First-principles data

compound  space group  theory  result
Cu2HgSiS4  I-42m  MACE-MPA-0 (machine-learned potential)  unit-cell volume (16 atoms) 317.1 Å³
Mn2VS3  R-3c  r2SCAN+rVV10  unit-cell volume (hexagonal axes, 36 atoms) 590.0 Å³
Ba2SbNbSe6  P-3m1  DFT-PBEsol  unit-cell volume 286.4 Å³; number of atoms in the cell 10
SbS2  C2/m  r2SCAN+D3(BJ)  unit-cell volume (Z = 4) 278.5 Å³; volume per atom 23.21 Å³